Q: What does r2SCAN+U give for CrFe5Ni3Li6O15 (C2/c)?
A: The ΔEf is -1.86 eV atom⁻¹.

Task: estimate the r2SCAN result for WVAsP (Pmn2_1).
Answer: ΔEf -0.48 eV atom⁻¹

Q: What does r2SCAN+rVV10 give for CdTe (Im-3)?
A: The ΔEf is 0.03 eV atom⁻¹.
When CdTe (F-43m) is measured, the formation enthalpy is -92.47 kJ/mol.

Task: estimate the r2SCAN result for Ga3Ni2Mg (Cmcm).
Answer: ΔEf -0.31 eV atom⁻¹

Task: estimate the RPA@r2SCAN result for W4TiTa (C2/m).
Answer: ΔEf -0.05 eV atom⁻¹

Task: estimate the r2SCAN+rVV10 result for CuAu-I ordered In0.5Ga0.5As.
Answer: ΔEf -0.38 eV atom⁻¹

Q: What does r2SCAN+U give for PuMgAgCl6 (P-31c)?
A: The ΔEf is -1.91 eV atom⁻¹.

Q: What does r2SCAN give for OsAs4 (C2221)?
A: The ΔEf is -0.12 eV atom⁻¹.

Task: estimate the r2SCAN+SOC result for Mo9Ti2Hf (Immm).
Answer: ΔEf -0.11 eV atom⁻¹

Task: estimate the r2SCAN result for VHf2S4 (C2/m).
Answer: ΔEf -1.61 eV atom⁻¹

Q: What does LDA give for PbTa2O6 (P4/mmm)?
A: The ΔEf is -2.81 eV atom⁻¹.

Task: estimate the r2SCAN result for Nb3As2 (P4/m).
Answer: ΔEf -0.67 eV atom⁻¹

Task: estimate the r2SCAN result for CuRhLa (P-6m2).
Answer: ΔEf -0.45 eV atom⁻¹

Q: What does SCAN give for SrPt3Ga2 (P6/mmm)?
A: The ΔEf is -1.02 eV atom⁻¹.

Q: What does r2SCAN+rVV10 give for Ca4Sb2O (P2_1/m)?
A: The ΔEf is -1.76 eV atom⁻¹.

Task: estimate the r2SCAN+rVV10 result for SnInSb (P3m1).
Answer: ΔEf -0.02 eV atom⁻¹

Q: What does r2SCAN+rVV10 give for C8H16N6S2 (C2/c)?
A: The ΔEf is -0.08 eV atom⁻¹.

Q: What does r2SCAN give for AgY2Se (Cmcm)?
A: The ΔEf is -1.18 eV atom⁻¹.

Task: estimate the r2SCAN result for Rh5RuSc6 (Cmmm).
Answer: ΔEf -1.02 eV atom⁻¹

Task: estimate the r2SCAN result for Ru3As7P5 (P1).
Answer: ΔEf -0.33 eV atom⁻¹

Task: estimate the r2SCAN+rVV10 result for C6H7O3F (P1).
Answer: ΔEf -0.37 eV atom⁻¹

Q: What does r2SCAN give for Al4SiC4 (Pnma)?
A: The ΔEf is -0.20 eV atom⁻¹.

Q: What does r2SCAN+rVV10 give for SnCdNa2S4 (Pmn2_1)?
A: The ΔEf is -0.93 eV atom⁻¹.

Task: estimate the r2SCAN+rVV10 result for PuCuRbS3 (Cmcm).
Answer: ΔEf -1.50 eV atom⁻¹